First-principles data

Mg2Ga2S5, sheet by MS0 (remark: doubtful: it includes the strain energy of another functional's geometry) -> enthalpy of formation -1.12 eV atom⁻¹
Na4MgSi2Te6 [C2] by r²SCAN+rVV10 -> enthalpy of formation -0.79 eV atom⁻¹
Ba3CaRe2O9 [P-3m1] by r²SCAN -> enthalpy of formation -2.63 eV atom⁻¹
pyrite-type NiAs2 [Pa-3] by DFT-LDA -> enthalpy of formation -0.31 eV atom⁻¹
Mn2Fe3Nb(PO4)6 [R3] by r²SCAN+U -> enthalpy of formation -2.39 eV atom⁻¹
K2FeP2O7 [P-421m] by r²SCAN+U -> enthalpy of formation -2.43 eV atom⁻¹
SrNi4As3 [P4/mmm] by r²SCAN -> enthalpy of formation -0.52 eV atom⁻¹
orthorhombic ordered SrRu₂GeAs₀.₅P₀.₅ [Amm2] by GGA-PBEsol -> enthalpy of formation -0.68 eV atom⁻¹
monoclinic NaHgGe [P2₁/c] by DFT-LDA -> enthalpy of formation -0.17 eV atom⁻¹
monoclinic Sr₅Si₇ [P2₁/m] by r²SCAN+rVV10 -> enthalpy of formation -0.49 eV atom⁻¹
cubic HfNbFe₂ [Fm-3m] by r²SCAN -> enthalpy of formation -0.03 eV atom⁻¹
rhombohedral CaMnTi₈(PO₄)₁₂ [R-3] by r²SCAN+U -> enthalpy of formation -2.85 eV atom⁻¹
AgAuS [C2/c] by r²SCAN+D4 (remark: doubtful: it includes the strain energy of another functional's geometry) -> enthalpy of formation -0.10 eV atom⁻¹
orthorhombic VAu₅ [Cmmm] by r²SCAN -> enthalpy of formation -0.05 eV atom⁻¹
triclinic potassium tetraborate (K₂B₄O₇) [P-1] by r²SCAN -> enthalpy of formation -2.57 eV atom⁻¹; vs experiment: K2B4O7 (phase not stated): formation enthalpy -796.9 kcal/mol (polycrystal, 298 K, solution calorimetry)
trigonal CsNaSiF₆ [P312] by r²SCAN -> enthalpy of formation -3.36 eV atom⁻¹
Hf3Au2Ga4 [C2/m] by r²SCAN -> enthalpy of formation -0.50 eV atom⁻¹
epsilon-FeSi [P213] by BEEF-vdW, with its ensemble's spread -> enthalpy of formation -0.44 eV atom⁻¹; vs experiment: formation enthalpy -76.9 kJ/mol (298 K)
Ca3Ga4Ge4 [Immm] by r²SCAN -> enthalpy of formation -0.39 eV atom⁻¹
hexagonal BaPtCu [P-6m2] by r²SCAN -> enthalpy of formation -0.51 eV atom⁻¹
Ba2IrCuN [P4/mmm] by r²SCAN+rVV10 -> enthalpy of formation -0.43 eV atom⁻¹
hexagonal IrZn₁₅ [P-6m2] by r²SCAN -> enthalpy of formation -0.08 eV atom⁻¹
tetragonal Zr₅PdZn₄ [P4/mmm] by r²SCAN -> enthalpy of formation -0.37 eV atom⁻¹
tetragonal In₂GeTe₄ [I-4] by r²SCAN+rVV10 -> enthalpy of formation -0.22 eV atom⁻¹